Calculated properties

magnesium pyrosulfate (P-1) (at 300 K) was studied in r2SCAN, where its median speed (heat carriers) equals 2.8 km/s.

Within r2SCAN+U+rVV10, molybdenum triiodide (P6_3/mcm) (at 300 K) is found to have a median speed (heat carriers along the best direction) of 2.0 km/s and a median lifetime (heat carriers along the best direction) of 12 ps.